According to r²SCAN, rhombohedral Pd₅Pt₃ (R3̄m, rhombohedral) has an energy above hull of 0.0 meV/atom, a cohesive energy of 4.73 eV/atom, a states at Fermi level of 1.69 per eV per atom, an unenhanced Sommerfeld coefficient of 31.92 mJ/(mol K²), a density of 15.41 g/cm³ and a formation energy with spin-orbit coupling of -0.041 eV/atom.

According to r²SCAN, orthorhombic Y₂Si₃ (Imm2, orthorhombic) has an energy above hull of 88 meV/atom, a cohesive energy of 5.12 eV/atom, a states at Fermi level of 0.26 per eV per atom, an unenhanced Sommerfeld coefficient of 3.00 mJ/(mol K²) and a density of 4.05 g/cm³.

According to r²SCAN, monoclinic CaNi₂Sn₃ (C2/m, monoclinic) has an energy above hull of 105 meV/atom, a cohesive energy of 3.82 eV/atom, a states at Fermi level of 0.41 per eV per atom, an unenhanced Sommerfeld coefficient of 5.76 mJ/(mol K²), a density of 6.97 g/cm³ and a formation energy with spin-orbit coupling of -0.290 eV/atom.

At the r²SCAN level, Y4Zn (C2/m) shows an energy above hull of 26 meV/atom, a cohesive energy of 3.73 eV/atom, a states at Fermi level of 0.82 per eV per atom, an unenhanced Sommerfeld coefficient of 9.70 mJ/(mol K²) and a density of 4.78 g/cm³.